Computed values

- ZrVN$_2$ (P4/mmm, #123): DFT-PBE (remark: another spin order may be lower) total magnetic moment 1.10 μB/formula unit